DFT results

Compound & Symmetry & System & Method & Result \\
\hline
Ag-In-Sn compound AgInSn2 & P4/mmm & +2.25% shear, axes [100] and [001] & PBEsol & lowest optical phonon frequency at Γ (imaginary shown as negative) 39.61 cm^-1 \\
In4Ga2P3As3 & P3m1 & at 3 GPa & r2SCAN & lowest optical phonon frequency at Γ (imaginary shown as negative) 30.97 cm^-1 \\
magnesium vanadium oxide MgVO3 & Cmcm & under biaxial strain of +1.6% in the (100) plane, other dimensions fixed & r2SCAN & lowest optical phonon frequency at Γ (imaginary shown as negative) 108.2 cm^-1 \\
ordered MgSe0.5Te0.5 & R-3m & uniaxial strain ∥ [1-100]: +1%, transverse dimensions constant & SOGGA11 & lowest optical phonon frequency at Γ (imaginary shown as negative) 84.98 cm^-1 \\
Zr-Pd-Ag compound ZrPdAg2 & I4/mmm & - & BEEF-vdW & lowest optical phonon frequency at Γ (imaginary shown as negative) 105.2 cm^-1 \\
GePb2C2Sn & I-4m2 & - & HISS & lowest optical phonon frequency at Γ (imaginary shown as negative) 45.40 cm^-1 \\
2H-CuAlO2 & P63/mmc & -0.8% biaxial strain in the (10-10) plane & MACE-MPA-0 (machine-learned potential) & lowest optical phonon frequency at Γ (imaginary shown as negative) 71.55 cm^-1 \\
Y-Ni-Cu compound YNi3Cu2 & P6/mmm & - & HSE12s+SOC & lowest optical phonon frequency at Γ (imaginary shown as negative) 32.48 cm^-1 \\
PbO2 & I4/m & -4.5% uniaxial strain along [110] & r2SCAN & lowest optical phonon frequency at Γ (imaginary shown as negative) 46.16 cm^-1 \\
yttrium zinc silicide Y3Zn2Si & P4/mmm & using the Y3Zn2Ga cell parameters & SevenNet-0 (machine-learned potential) & lowest optical phonon frequency at Γ (imaginary shown as negative) 46.46 cm^-1 \\
Cd2HgSeTe2 & Cm & - & r2SCAN & lowest optical phonon frequency at Γ (imaginary shown as negative) 25.37 cm^-1; κ_l,avg (300 K) 1.403 W m⁻¹ K⁻¹; isotropic average of the lattice thermal conductivity tensor at 300 K in the absence of isotopic disorder 1.408 W m⁻¹ K⁻¹ \\
LiNbIrTl & F-43m & - & PET-OMat-S (machine-learned potential) & lowest optical phonon frequency at Γ (imaginary shown as negative) 142.0 cm^-1 \\